First-principles data

* TlSbSeS (P1̄): r²SCAN+rVV10 volume of the unit cell 443.0 Å³, number of formula units Z 4
* WSeF₂ (P2/m): r²SCAN+U+rVV10 volume of the unit cell (Z = 2) 179.7 Å³
* CdSnTeO6 (P312): r2SCAN meta-GGA volume of the unit cell 116.2 Å³, number of atoms in the cell 9
* Al₄Ni₂Li (I4₁/amd): r2SCAN meta-GGA volume of the unit cell (28 atoms) 377.7 Å³
* Al₁₀Cd₃Cu₂Fe₉Mg₄ (Pmmm): r²SCAN+rVV10 volume of the unit cell 402.9 Å³, number of formula units Z 1
* Hf₂GeSi₃ (Amm2): r2SCAN meta-GGA volume of the unit cell (12 atoms) 199.1 Å³
* SrCaNBr (R3m): r2SCAN meta-GGA volume of the unit cell (hexagonal axes) 268.6 Å³, number of atoms in the cell 12
* HfAc₂N₂Te₂ (I4/mmm): mBEEF volume of the unit cell (Z = 2) 354.0 Å³
* AlIn₇Li₄Ge₄Sb₄ (P2): r²SCAN+rVV10 volume of the unit cell (20 atoms) 515.0 Å³, volume per atom 25.75 Å³
* RbNaCuP (P21/m): r2SCAN meta-GGA volume of the unit cell 206.8 Å³, number of atoms in the cell 8
* MnS (I4/mmm): r2SCAN meta-GGA volume of the unit cell (8 atoms) 219.5 Å³, volume per atom 27.44 Å³
* Ge₂Sc₂Te₅ (P3̄m1): rVV10 volume of the unit cell 267.8 Å³, number of atoms in the cell 9
* Hf3TiBi2As2 (P3m1): HSEsol volume of the unit cell 168.3 Å³, number of formula units Z 1, volume per atom 21.04 Å³
* Ni₃PtCo (I4mm): MACE-MPA-0 (machine-learned potential) volume of the unit cell 121.3 Å³, number of atoms in the cell 10
* UCa₃As₄ (I4/mmm): r²SCAN+rVV10 volume of the unit cell 402.2 Å³, number of atoms in the cell 16, volume per atom 25.14 Å³
* RbNa2Au3BiSb (R3m): HSE06 hybrid DFT volume of the unit cell (hexagonal axes, Z = 3) 678.8 Å³
* VUKCl₆ (P3̄1c): r²SCAN+U+rVV10 volume of the unit cell (18 atoms) 528.5 Å³
* TiZrN₂Br₂ (Pmm2): PBE+D3(BJ) volume of the unit cell 118.5 Å³, number of formula units Z 1
* spinel In₂CdS₄: DFT (PBE) volume of the unit cell 1336 Å³, number of formula units Z 8
* Mn₂NbZr (P4/mmm): DFT (PBEsol) volume of the unit cell (Z = 1) 58.68 Å³, volume per atom 14.67 Å³
* OsCe₃ (Pnma): r2SCAN meta-GGA volume of the unit cell (16 atoms) 452.2 Å³, volume per atom 28.26 Å³
* MoScSrNaO₆ (Pc): r2SCAN meta-GGA volume of the unit cell (Z = 2) 246.8 Å³, volume per atom 12.34 Å³
* CrB₂ (R3̄m): r2SCAN meta-GGA volume of the unit cell (hexagonal axes, 18 atoms) 139.5 Å³, volume per atom 7.750 Å³
* ReKCs₂O₄ (I4̄): r2SCAN meta-GGA volume of the unit cell 355.5 Å³, number of atoms in the cell 16